Computed values

Q: What does r2SCAN+U give for CuGa2O(SeO3)3 [Pmna]?
A: The Se 4p electron count per atom (filled states) is 2.1, the centroid of the occupied Se 4p PDOS (E_VBM = 0) is -4.86 eV, the O 2p electron count per atom (filled states) is 4.9 and the centroid of the occupied O 2p PDOS (E_VBM = 0) is -2.94 eV.

Task: estimate the r2SCAN+rVV10 result for Ba4AgInSe6 [P21/c].
Answer: In 5p electron count per atom (filled states) 1.8, Se 4p electron count per atom (filled states) 5.2 and centroid of the occupied Se 4p PDOS (E_VBM = 0) -1.76 eV

Q: What does r2SCAN+U give for Na3MoF7 [Cm]?
A: The Mo 4d electron count per atom (filled states) is 3.4, the centroid of the occupied Mo 4d PDOS (E_VBM = 0) is -3.62 eV, the F 2p electron count per atom (filled states) is 5.7 and the centroid of the occupied F 2p PDOS (E_VBM = 0) is -3.79 eV.

Q: What does r2SCAN+rVV10 give for C7H13N3O3 [No. 4]?
A: The N 2p electron count per atom (filled states) is 3.4 and the centroid of the occupied N 2p PDOS (E_VBM = 0) is -6.27 eV.

Q: What does r2SCAN+rVV10 give for Y4N2Te3 [No. 52]?
A: The Te 5p electron count per atom (filled states) is 4.7 and the centroid of the occupied Te 5p PDOS (E_VBM = 0) is -1.99 eV.

Q: What does r2SCAN meta-GGA give for V2FeB2 [No. 71]?
A: The V 3d electron count per atom (filled states) is 3.9, the occupied V 3d band center relative to the Fermi level is -2.30 eV, the Fe 3d electron count per atom (filled states) is 6.7, the occupied Fe 3d band center relative to the Fermi level is -2.90 eV, the B 2p electron count per atom (filled states) is 2.7 and the occupied B 2p band center relative to the Fermi level is -4.29 eV.

Task: estimate the r2SCAN+rVV10 result for Ba2Pd2SbAs [P-6m2].
Answer: Ba 5p electron count per atom (filled states) 6.0, occupied Ba 5p band center relative to the Fermi level -13.10 eV, Pd 4d electron count per atom (filled states) 9.4, occupied Pd 4d band center relative to the Fermi level -2.57 eV, Sb 5s electron count per atom (filled states) 1.7 and occupied Sb 5s band center relative to the Fermi level -9.12 eV

Q: What does r2SCAN+rVV10 give for C38H34N6O2 [No. 2]?
A: The C 2p electron count per atom (filled states) is 2.7, the centroid of the occupied C 2p PDOS (E_VBM = 0) is -6.02 eV, the H 1s electron count per atom (filled states) is 0.6, the centroid of the occupied H 1s PDOS (E_VBM = 0) is -6.82 eV, the O 2p electron count per atom (filled states) is 4.6 and the centroid of the occupied O 2p PDOS (E_VBM = 0) is -4.65 eV.

Q: What does r2SCAN meta-GGA give for ZrCoRhIn [No. 216]?
A: The Zr 4d electron count per atom (filled states) is 3.0, the occupied Zr 4d band center relative to the Fermi level is -2.56 eV, the Co 3d electron count per atom (filled states) is 7.8, the occupied Co 3d band center relative to the Fermi level is -2.12 eV, the Rh 4d electron count per atom (filled states) is 8.3 and the occupied Rh 4d band center relative to the Fermi level is -2.73 eV.

Task: estimate the r2SCAN meta-GGA result for tetragonal silicon(IV) sulfide [No. 122].
Answer: Si 3p electron count per atom (filled states) 2.2, S 3p electron count per atom (filled states) 4.6 and centroid of the occupied S 3p PDOS (E_VBM = 0) -2.20 eV

Q: What does r2SCAN meta-GGA give for Zr4Nb2In3C3 [No. 15]?
A: The Zr 4d electron count per atom (filled states) is 2.9, the occupied Zr 4d band center relative to the Fermi level is -2.68 eV, the Nb 4d electron count per atom (filled states) is 4.0, the occupied Nb 4d band center relative to the Fermi level is -2.81 eV, the In 5s electron count per atom (filled states) is 1.2 and the occupied In 5s band center relative to the Fermi level is -5.54 eV.

Q: What does r2SCAN+U give for CuTaO3F [No. 2]?
A: The F 2p electron count per atom (filled states) is 5.6 and the centroid of the occupied F 2p PDOS (E_VBM = 0) is -3.65 eV.